CrRh4CoAl2 in P4/mmm was studied in DFT (PBEsol), where its volume of the unit cell (8 atoms) equals 104.0 Å³ and its volume per atom equals 13.01 Å³. Within DFT (PBEsol), CeTaSbO in P4/nmm is found to have a unit cell volume (Z = 2) of 155.1 Å³. Within hybrid DFT (HSE06), Ni12AlP3 in P4/mmm is found to have a cell volume V (16 atoms) of 166.4 Å³. Ti6C3N in C2 was studied in DFT (r2SCAN), where its cell volume V equals 238.9 Å³ and its number of formula units Z equals 2. Within r2SCAN+U, Mn2O3 in Pbca is found to have a unit cell volume (80 atoms) of 848.8 Å³. W2SiSe2S4 in P-3m1 was studied in optB86b-vdW, where its unit cell volume (9 atoms) equals 170.1 Å³. Within DFT (LDA), HfBr4 in P2/c is found to have a conventional cell volume of 275.7 Å³ and a number of formula units Z of 2. ThAl in Cmcm was studied in DFT (r2SCAN), where its unit cell volume (8 atoms) equals 216.1 Å³. TiO2 in Pnma was studied in MACE-MPA-0+D3(BJ) (machine-learned potential), where its volume of the conventional unit cell (12 atoms) equals 204.5 Å³. B2Al4Sb3As3 in P3m1 was studied in DFT (r2SCAN), where its cell volume V equals 269.8 Å³, its number of atoms in the cell equals 12 and its volume per atom equals 22.49 Å³. Within rev-vdW-DF2, LaPtGe2Si in I4mm is found to have a volume of the unit cell (Z = 2) of 201.6 Å³ and a volume per atom of 20.16 Å³. antifluorite Mg2Ge was studied in revPBE+D3, where its cell volume (Z = 4) equals 248.0 Å³. Within DFT (PBEsol), CoAlSb in F-43m is found to have a volume of the unit cell (12 atoms) of 197.4 Å³. HfTiPd2Ge4 in P4mm was studied in HISS, where its unit cell volume equals 129.1 Å³ and its number of formula units Z equals 1. Within DFT (PBE), TiSiP2O in Cc is found to have a cell volume of 392.2 Å³ and a number of formula units Z of 4. CeAl2C2 in P-3m1 was studied in DFT (r2SCAN), where its cell volume equals 66.80 Å³, its number of formula units Z equals 1 and its volume per atom equals 13.36 Å³. YScLa2O6 in P-3m1 was studied in DFT (PBEsol), where its unit cell volume equals 158.3 Å³ and its number of formula units Z equals 1. Within SevenNet-l3i5 (machine-learned potential), VSiW in I4mm is found to have a unit cell volume of 83.30 Å³ and a number of formula units Z of 2. CaMnBi2 in I-4m2 was studied in DFT (PBEsol), where its conventional cell volume (Z = 4) equals 417.2 Å³. W2Mo2S7Se in P3m1 was studied in r2SCAN+D3(BJ), where its unit cell volume equals 218.8 Å³ and its number of formula units Z equals 1. Bi2Al4O9 in Pbam was studied in DFT (r2SCAN), where its conventional cell volume (Z = 2) equals 358.2 Å³. Within DFT (r2SCAN), MnAg in Pm-3m (remark: not the ground state) is found to have a volume of the unit cell (2 atoms) of 33.34 Å³ and a volume per atom of 16.67 Å³. Within r2SCAN+rVV10, Tl2InGaCl6 in R-3 is found to have a unit cell volume (hexagonal axes) of 851.7 Å³ and a number of formula units Z of 3. Mn3FeAl4 in P4/mmm was studied in DFT (PBEsol), where its unit cell volume (8 atoms) equals 97.74 Å³ and its volume per atom equals 12.22 Å³.